Calculated properties

With PBEsol, we obtain for a Ni<sub>5</sub>Cu(110) slab in P4/mmm, #123 (d<sub>slab</sub> = 3.5 Å) a computed band gap of 0.00 eV.
Calculations on TaAu3 in P-6m2 with rMS-RPBEl yield a computed band gap of 0.00 eV.
Calculations on Rh6PdCu in C2/m (+0.75% biaxial strain in the (001) plane) with HISS yield a computed band gap of 0.00 eV.
With r2SCAN, we obtain for Hf2In5 in P4/mbm a computed band gap of 0.00 eV.
Calculations on a free-standing 2D crystal of Bi<sub>2</sub>Sb<sub>4</sub>STe<sub>8</sub> in Cm, #8 (number of layers: 1) with r²SCAN+D3(BJ) yield a computed band gap of 0.87 eV.
Calculations on MgCdSn<sub>2</sub>As<sub>4</sub> in I-4, #82 with HSE06 yield a computed band gap of 0.78 eV.
With HSE06, we obtain for YMgRhSi<sub>2</sub> in C2/m, #12 a computed band gap of 0.00 eV.
With HISS, we obtain for Au<sub>4</sub>MnCu in P2/m, #10 a computed band gap of 0.00 eV.
Calculations on Ga2Si2O7 in C2/c with GW (G₀W₀@HSE06) yield a computed band gap of 7.80 eV.
Calculations on Zr<sub>3</sub>SBr<sub>7</sub> in P3m1, #156 with HSE06 yield a computed band gap of 1.35 eV.
Calculations on SrHf<sub>3</sub>N<sub>4</sub> in P6<sub>3</sub>/mmc, #194 with HSE06 yield a computed band gap of 0.00 eV.
Calculations on HfV<sub>2</sub>O<sub>6</sub> in Cm, #8 with HSE06 yield a computed band gap of 2.77 eV.